According to HSE06, CdZrSi2O7 (C2) has an avg. NN distance at the Cd site (4 neighbors) of 2.246 Å.